First-principles data

- Cd4ZnHgSe6 (Cm): r2SCAN meta-GGA formation energy -0.68 eV/atom
- Ba4As (Cm): r2SCAN+rVV10 formation energy -0.64 eV/atom
- SrHfO3 (R-3): r2SCAN meta-GGA formation energy -3.57 eV/atom [measured: SrHfO3 (monoclinic): formation enthalpy -1827 kJ/mol]
- NiPd<sub>11</sub>Tl<sub>4</sub>H<sub>3</sub> (P4mm): r2SCAN meta-GGA formation energy -0.23 eV/atom
- Rb2LiYbCl6 (Fm-3m): r2SCAN+rVV10 formation energy -2.38 eV/atom
- LiAc<sub>2</sub>NpS<sub>5</sub> (Cmc2<sub>1</sub>): r2SCAN meta-GGA formation energy -2.25 eV/atom
- Th<sub>2</sub>Tl (I4/mcm): r2SCAN meta-GGA formation energy -0.17 eV/atom
- MnO<sub>4</sub> (P2/m), FM spin arrangement: r2SCAN+D3(BJ) (remark: doubtful: it includes the strain energy of another functional's geometry) formation energy -0.86 eV/atom
- NiRu3As8 (P2/m): r2SCAN meta-GGA formation energy -0.38 eV/atom
- La<sub>2</sub>AuCu (Pm): PET-OMat-S (machine-learned potential) formation energy -0.50 eV/atom
- YCo<sub>4</sub> (I4/mmm): r2SCAN meta-GGA formation energy -0.05 eV/atom
- Rb2NaEuF6 (I4/m): r2SCAN meta-GGA formation energy -3.37 eV/atom
- Cu2PdF6 (C2/c): r2SCAN+U formation energy -1.61 eV/atom
- Hg3S2Te (Cc), P1 order: DFT (PBEsol) (remark: doubtful: it relaxed to a cell whose proportions differ from the given one's by over 8%) formation energy -0.15 eV/atom
- ZrTi<sub>5</sub>Ga<sub>3</sub> (P6<sub>3</sub>/mcm): r2SCAN meta-GGA formation energy -0.45 eV/atom
- SrAuSF (P4/nmm): DFT (PBEsol) formation energy -1.93 eV/atom
- TlPu(CO<sub>3</sub>)<sub>2</sub> (C2/c): r2SCAN+U formation energy -2.07 eV/atom
- MgZn<sub>2</sub>Se<sub>3</sub> (I-4m2): DFT (PBEsol) formation energy -0.84 eV/atom
- Pt<sub>4</sub>SiGe<sub>3</sub> (Pm): r2SCAN meta-GGA formation energy -0.52 eV/atom
- HfZrBr<sub>8</sub> (P2): r2SCAN+rVV10 (remark: doubtful: it includes the strain energy of another functional's geometry) formation energy -1.82 eV/atom
- YGa2Bi (P4/mmm): r2SCAN meta-GGA formation energy -0.42 eV/atom
- spinel CdAl2S4 (Fd-3m): r2SCAN meta-GGA formation energy -1.14 eV/atom
- Pd<sub>2</sub>GeSi (Pmn2<sub>1</sub>): r2SCAN meta-GGA formation energy -0.46 eV/atom
- Ga<sub>2</sub>CrSbO<sub>8</sub> (Cmmm): r2SCAN+U formation energy -1.85 eV/atom
- MnPd<sub>6</sub>In<sub>5</sub> (Cmmm): r2SCAN meta-GGA formation energy -0.56 eV/atom
- CaMgAu<sub>2</sub>In<sub>2</sub> (P-3m1): AM05 (remark: doubtful: it includes the strain energy of another functional's geometry) formation energy -0.49 eV/atom
- Rb<sub>4</sub>TlY<sub>3</sub>O<sub>8</sub> (R-3m): r2SCAN meta-GGA formation energy -2.48 eV/atom
- Ba5In2 (C2/c): r2SCAN meta-GGA formation energy -0.36 eV/atom
- C10H10N2NaO4ReS2 (P-1): r2SCAN+rVV10 formation energy -0.45 eV/atom
- Zr<sub>2</sub>Ta<sub>2</sub>C<sub>3</sub> (C2/m): r2SCAN meta-GGA formation energy -0.84 eV/atom
- SrCaNI (P-3m1): PET-OMat-S (machine-learned potential) formation energy -1.20 eV/atom
- CaCrNb<sub>2</sub>N<sub>4</sub> (Cmcm): r2SCAN meta-GGA formation energy -1.13 eV/atom